Calculated properties

Task: estimate the r2SCAN+rVV10 result for Cs2SnSeS2 (C2/m).
Answer: bulk over shear modulus 2.44, longitudinal sound speed 2.52 km/s, transverse sound speed 1.30 km/s, mean sound speed 1.45 km/s, Debye temperature 130 K and minimum lattice thermal conductivity 0.26 W/(m K)

Task: estimate the r2SCAN+U+rVV10 result for cesium cobalt chloride (Cs2CoCl4) (Pnma).
Answer: bulk over shear modulus 2.11, longitudinal sound speed 2.78 km/s, transverse sound speed 1.50 km/s, mean sound speed 1.67 km/s, Debye temperature 156 K and minimum lattice thermal conductivity 0.32 W/(m K)